DFT results

We ran r²SCAN+rVV10+SOC on PtZn2 in P-3m1 and found that its unit-cell volume (3 atoms) is 43.01 Å³.
We ran r²SCAN+D3(BJ)-ATM on Sr5CaZn4 in P4/mmm and found that its unit-cell volume is 323.3 Å³, its number of formula units Z is 1 and its volume per atom is 32.33 Å³.
We ran r2SCAN meta-GGA on Co6N in P-31m and found that its unit-cell volume (Z = 1) is 71.85 Å³.
When SnNb2Te4 in P21/c is calculated with r²SCAN+rVV10, the unit-cell volume is 391.7 Å³ and the number of atoms in the cell is 14.